Conduction electrons in ZrAs2 (Pnma) was studied in HSE06+SOC, where its S at carrier concentration 1e+18 cm⁻³ and T = 300 K equals -6 uV/K, its S at carrier concentration 1e+19 cm⁻³ and T = 300 K equals -6 uV/K, its S at carrier concentration 1e+20 cm⁻³ and T = 300 K equals -8 uV/K and its S at carrier concentration 1e+21 cm⁻³ and T = 300 K equals -13 uV/K.
Conduction electrons in β-BaP2O6 was studied in HSE06+SOC, where its S at carrier concentration 1e+18 cm⁻³ and T = 300 K equals -399 uV/K, its S at carrier concentration 1e+19 cm⁻³ and T = 300 K equals -209 uV/K and its S at carrier concentration 1e+20 cm⁻³ and T = 300 K equals -67 uV/K.
Within r2SCAN+SOC, electrons in BiSc3S6 (P21/m) is found to have a S at carrier concentration 1e+18 cm⁻³ and T = 300 K of -551 uV/K, a S at carrier concentration 1e+19 cm⁻³ and T = 300 K of -355 uV/K, a S at carrier concentration 1e+20 cm⁻³ and T = 300 K of -177 uV/K and a S at carrier concentration 1e+21 cm⁻³ and T = 300 K of -57 uV/K.
Holes in Sc4Zr3O12 (P1) was studied in r2SCAN+SOC (remark: The holes are so heavy that they may hop rather than move in bands, which the calculation assumes), where its S at carrier concentration 1e+18 cm⁻³ and T = 300 K equals 731 uV/K, its S at carrier concentration 1e+19 cm⁻³ and T = 300 K equals 532 uV/K, its S at carrier concentration 1e+20 cm⁻³ and T = 300 K equals 334 uV/K and its S at carrier concentration 1e+21 cm⁻³ and T = 300 K equals 134 uV/K.
Electrons in NaCl3 (Pnma) was studied in r2SCAN+SOC, where its S at carrier concentration 1e+18 cm⁻³ and T = 300 K equals -736 uV/K, its S at carrier concentration 1e+19 cm⁻³ and T = 300 K equals -538 uV/K, its S at carrier concentration 1e+20 cm⁻³ and T = 300 K equals -341 uV/K and its S at carrier concentration 1e+21 cm⁻³ and T = 300 K equals -152 uV/K.
Conduction electrons in L-Mg2NF was studied in r2SCAN+SOC, where its S at carrier concentration 1e+18 cm⁻³ and T = 300 K equals -343 uV/K, its S at carrier concentration 1e+19 cm⁻³ and T = 300 K equals -160 uV/K and its S at carrier concentration 1e+20 cm⁻³ and T = 300 K equals -45 uV/K.
Within r2SCAN+SOC, conduction electrons in Cu3TaTeSe2S (Cm) is found to have a S at carrier concentration 1e+18 cm⁻³ and T = 300 K of -627 uV/K, a S at carrier concentration 1e+19 cm⁻³ and T = 300 K of -429 uV/K, a S at carrier concentration 1e+20 cm⁻³ and T = 300 K of -237 uV/K and a S at carrier concentration 1e+21 cm⁻³ and T = 300 K of -76 uV/K.
Conduction electrons in Bi2WO6 (Cmc2_1) was studied in HSE06+SOC, where its S at carrier concentration 1e+18 cm⁻³ and T = 300 K equals -532 uV/K, its S at carrier concentration 1e+19 cm⁻³ and T = 300 K equals -334 uV/K, its S at carrier concentration 1e+20 cm⁻³ and T = 300 K equals -140 uV/K and its S at carrier concentration 1e+21 cm⁻³ and T = 300 K equals -30 uV/K.
Holes in Rb2U2O7 (P2_1/c) was studied in r2SCAN+SOC, where its S at carrier concentration 1e+18 cm⁻³ and T = 300 K equals 640 uV/K, its S at carrier concentration 1e+19 cm⁻³ and T = 300 K equals 442 uV/K, its S at carrier concentration 1e+20 cm⁻³ and T = 300 K equals 249 uV/K and its S at carrier concentration 1e+21 cm⁻³ and T = 300 K equals 85 uV/K.
Electrons in ZnGe(PO4)2 (C2/m) was studied in HSE06+SOC, where its S at carrier concentration 1e+18 cm⁻³ and T = 300 K equals -388 uV/K, its S at carrier concentration 1e+19 cm⁻³ and T = 300 K equals -199 uV/K and its S at carrier concentration 1e+20 cm⁻³ and T = 300 K equals -62 uV/K.
Holes in InSbSe4 (P2/m) was studied in HSE06+SOC, where its S at carrier concentration 1e+18 cm⁻³ and T = 300 K equals 24 uV/K, its S at carrier concentration 1e+19 cm⁻³ and T = 300 K equals 255 uV/K, its S at carrier concentration 1e+20 cm⁻³ and T = 300 K equals 135 uV/K and its S at carrier concentration 1e+21 cm⁻³ and T = 300 K equals 57 uV/K.
Within r2SCAN+SOC, holes in Sr6BiAl(BO3)6 (R-3) is found to have a S at carrier concentration 1e+18 cm⁻³ and T = 300 K of 705 uV/K, a S at carrier concentration 1e+19 cm⁻³ and T = 300 K of 507 uV/K, a S at carrier concentration 1e+20 cm⁻³ and T = 300 K of 308 uV/K and a S at carrier concentration 1e+21 cm⁻³ and T = 300 K of 105 uV/K.